r2SCAN gives LaNi4Sn [Cmmm] a Bader volume averaged over La sites of 20.2 Å^3, a Bader volume averaged over Ni sites of 13.8 Å^3 and a Bader volume averaged over Sn sites of 19.6 Å^3.
r²SCAN+rVV10 gives SrSn3Br8 [R-3m] a Bader volume averaged over Sr sites of 19.4 Å^3, a Bader volume averaged over Sn sites of 23.8 Å^3 and a Bader volume averaged over Br sites of 39.6 Å^3.
r2SCAN predicts that BaSr2Ag2 [P2_1/m] has a Bader volume averaged over Ba sites of 37.1 Å^3, a Bader volume averaged over Sr sites of 28.0 Å^3 and a Bader volume averaged over Ag sites of 50.1 Å^3.
r2SCAN gives Sc6SnS4 [Cmcm] a Bader volume averaged over Sc sites of 12.5 Å^3, a Bader volume averaged over Sn sites of 39.5 Å^3 and a Bader volume averaged over S sites of 24.8 Å^3.
r2SCAN predicts that MgRh2Ge2 [P21/m] has a Bader volume averaged over Mg sites of 6.0 Å^3, a Bader volume averaged over Rh sites of 20.9 Å^3 and a Bader volume averaged over Ge sites of 16.4 Å^3.
r2SCAN predicts that BaCu4F12 [Im-3m] has a Bader volume averaged over Ba sites of 19.8 Å^3, a Bader volume averaged over Cu sites of 7.7 Å^3 and a Bader volume averaged over F sites of 14.0 Å^3.
r2SCAN predicts that La4PdS7 [C2/m] has a Bader volume averaged over La sites of 21.1 Å^3, a Bader volume averaged over Pd sites of 21.0 Å^3 and a Bader volume averaged over S sites of 27.6 Å^3.
r2SCAN predicts that RbDy(SeO4)2 [P-3] has a Bader volume averaged over Rb sites of 27.8 Å^3, a Bader volume averaged over Dy sites of 13.7 Å^3, a Bader volume averaged over Se sites of 8.5 Å^3 and a Bader volume averaged over O sites of 18.4 Å^3.
r²SCAN+rVV10 predicts that RbNiNpS3 [P2_1/m] has a Bader volume averaged over Rb sites of 27.0 Å^3, a Bader volume averaged over Ni sites of 12.6 Å^3, a Bader volume averaged over Np sites of 19.4 Å^3 and a Bader volume averaged over S sites of 29.8 Å^3.
r2SCAN predicts that La4IrPd2 [C2/m] has a Bader volume averaged over La sites of 27.6 Å^3, a Bader volume averaged over Ir sites of 33.7 Å^3 and a Bader volume averaged over Pd sites of 28.5 Å^3.
r2SCAN predicts that CdTh(PO4)2 [P-1] has a Bader volume averaged over Cd sites of 13.9 Å^3, a Bader volume averaged over Th sites of 16.5 Å^3, a Bader volume averaged over P sites of 2.7 Å^3 and a Bader volume averaged over O sites of 13.3 Å^3.
r2SCAN gives CaFe4Al8 [I4/mmm] a Bader volume averaged over Ca sites of 12.6 Å^3, a Bader volume averaged over Fe sites of 20.2 Å^3 and a Bader volume averaged over Al sites of 12.4 Å^3.
r²SCAN+rVV10 predicts that K3Bi2ScTe6 [C2/m] has a Bader volume averaged over K sites of 22.6 Å^3, a Bader volume averaged over Bi sites of 26.4 Å^3, a Bader volume averaged over Sc sites of 12.2 Å^3 and a Bader volume averaged over Te sites of 47.8 Å^3.
r2SCAN predicts that perovskite-type LaRh3B has a Bader volume averaged over La sites of 18.1 Å^3, a Bader volume averaged over Rh sites of 17.3 Å^3 and a Bader volume averaged over B sites of 7.2 Å^3.
r2SCAN predicts that ZnGa2AlAs4 [I-42m] has a Bader volume averaged over Zn sites of 15.9 Å^3, a Bader volume averaged over Ga sites of 16.8 Å^3, a Bader volume averaged over Al sites of 7.7 Å^3 and a Bader volume averaged over As sites of 31.0 Å^3.
r2SCAN gives CrPd12Ga3 [P4/mmm] a Bader volume averaged over Cr sites of 10.6 Å^3, a Bader volume averaged over Pd sites of 15.7 Å^3 and a Bader volume averaged over Ga sites of 12.0 Å^3.
r²SCAN+U gives RbCeSn2Cl8 [C2/m] a Bader volume averaged over Rb sites of 28.1 Å^3, a Bader volume averaged over Ce sites of 20.6 Å^3, a Bader volume averaged over Sn sites of 26.5 Å^3 and a Bader volume averaged over Cl sites of 35.5 Å^3.
r2SCAN gives TiFe2Pd6 [Fmmm] a Bader volume averaged over Ti sites of 9.1 Å^3, a Bader volume averaged over Fe sites of 10.7 Å^3 and a Bader volume averaged over Pd sites of 16.9 Å^3.
r²SCAN+rVV10 gives TiS3 [P2_1/m] a Bader volume averaged over Ti sites of 8.8 Å^3 and a Bader volume averaged over S sites of 21.8 Å^3.
r2SCAN predicts that Mo3B [Cmcm] has a Bader volume averaged over Mo sites of 14.3 Å^3 and a Bader volume averaged over B sites of 9.6 Å^3.
r2SCAN predicts that MgAl6O10 [Cm] has a Bader volume averaged over Mg sites of 4.9 Å^3, a Bader volume averaged over Al sites of 3.3 Å^3 and a Bader volume averaged over O sites of 13.4 Å^3.
r²SCAN+rVV10 predicts that ordered In0.5Al0.5Se [P-1] has a Bader volume averaged over In sites of 27.7 Å^3, a Bader volume averaged over Al sites of 6.1 Å^3 and a Bader volume averaged over Se sites of 36.6 Å^3.
r2SCAN predicts that LaMg2PtGe [I4mm] has a Bader volume averaged over La sites of 23.2 Å^3, a Bader volume averaged over Mg sites of 6.8 Å^3, a Bader volume averaged over Pt sites of 38.7 Å^3 and a Bader volume averaged over Ge sites of 33.6 Å^3.
r²SCAN+U gives Na2MnP2O7 [P1] a Bader volume averaged over Na sites of 9.2 Å^3, a Bader volume averaged over Mn sites of 10.2 Å^3, a Bader volume averaged over P sites of 2.9 Å^3 and a Bader volume averaged over O sites of 16.7 Å^3.